{"formula": "RbNaZrF6", "sg": "P4/nmm", "xc": "PBEsol", "cell volume [Å³]": 324.5, "number of atoms in the cell": 18}
{"formula": "LiVC2O6", "sg": "R-3", "xc": "PBE+U", "cell volume (hexagonal axes, Z = 3) [Å³]": 291.0, "volume per atom [Å³]": 9.700}
{"formula": "trigonal lithium cobalt oxide Li7Co2O7", "sg": "P-31m", "xc": "r2SCAN", "cell volume [Å³]": 143.7, "number of formula units Z": 1}
{"formula": "NiTc3O8", "sg": "R-3m", "xc": "r²SCAN+U+rVV10", "cell volume (hexagonal axes) [Å³]": 415.4, "number of atoms in the cell": 36, "volume per atom [Å³]": 11.54}
{"formula": "Li6NBr3", "sg": "P-3m1", "xc": "r2SCAN", "cell volume (10 atoms) [Å³]": 161.0}
{"formula": "tetragonal ordered LiTa0.5Nb0.5O3", "sg": "P4/m", "xc": "r2SCAN", "cell volume [Å³]": 113.3, "number of atoms in the cell": 10}
{"formula": "orthorhombic As2 Se1 Sn4", "sg": "Cmcm", "xc": "r²SCAN+rVV10", "cell volume (Z = 8) [Å³]": 1434, "volume per atom [Å³]": 25.61}
{"formula": "tetragonal Sb1 Sc1 Se1", "sg": "P4/nmm", "xc": "r2SCAN", "cell volume [Å³]": 146.2, "number of formula units Z": 2}
{"formula": "rhombohedral C1 N1 Sc1 Ti1", "sg": "R3m", "xc": "r2SCAN", "cell volume (hexagonal axes) [Å³]": 129.7, "number of formula units Z": 3, "volume per atom [Å³]": 10.81}
{"formula": "SrCaSiO4", "sg": "Cmcm", "xc": "PBEsol", "cell volume (28 atoms) [Å³]": 315.7}
{"formula": "grossular garnet Ca3Al2Si3O12", "xc": "r²SCAN+rVV10", "cell volume [Å³]": 1650, "number of atoms in the cell": 160, "volume per atom [Å³]": 10.31}
{"formula": "Lu4SnC2Bi", "sg": "P-6m2", "xc": "PET-OMat-S (machine-learned potential)", "cell volume [Å³]": 168.9, "number of atoms in the cell": 8, "volume per atom [Å³]": 21.12}
{"formula": "monoclinic potassium lithium niobium oxide K2LiNbO4", "sg": "P2_1", "xc": "r2SCAN", "cell volume (Z = 2) [Å³]": 258.6}
{"formula": "orthorhombic barium cadmium titanium oxide BaCd2Ti2O7", "sg": "Imm2", "xc": "r2SCAN", "cell volume (Z = 2) [Å³]": 342.5}
{"formula": "tetragonal strontium gallium aluminum telluride SrGaAlTe4", "sg": "P4/nbm", "xc": "PET-OMat-S (machine-learned potential)", "cell volume [Å³]": 478.4, "number of atoms in the cell": 14, "volume per atom [Å³]": 34.17}
{"formula": "AgRhSe2", "sg": "R3m", "xc": "r2SCAN", "cell volume (hexagonal axes) [Å³]": 249.7, "number of formula units Z": 3}
{"formula": "face-centered cubic Ru", "xc": "WC", "cell volume [Å³]": 53.80, "number of atoms in the cell": 4}
{"formula": "orthorhombic Pt-Rh compound Pt3Rh", "sg": "Cmmm", "xc": "PBEsol", "cell volume (8 atoms) [Å³]": 117.1, "volume per atom [Å³]": 14.64}
{"formula": "Ti3FeIr2", "sg": "P4/mmm", "xc": "PBEsol", "cell volume (6 atoms) [Å³]": 83.36, "volume per atom [Å³]": 13.89}
{"formula": "ZnTi4N3", "sg": "P63/mmc", "xc": "r²SCANh", "cell volume [Å³]": 178.2, "number of atoms in the cell": 16}
{"formula": "trigonal gallium indium nitride Ga2InN3", "sg": "P3m1", "xc": "LDA", "cell volume (Z = 1) [Å³]": 75.03}
{"formula": "Ti3Ru4Ge4", "sg": "Immm", "xc": "PET-OMAD-S (machine-learned potential)", "cell volume [Å³]": 334.0, "number of formula units Z": 2, "volume per atom [Å³]": 15.18}
{"formula": "ZrTi5N", "sg": "Cm", "xc": "PBEsol", "cell volume (Z = 2) [Å³]": 221.0}
{"formula": "orthorhombic ordered Hg0.5Zn0.5Se0.5S0.5", "sg": "I2_12_12_1", "xc": "r2SCAN", "cell volume [Å³]": 386.2, "number of atoms in the cell": 16}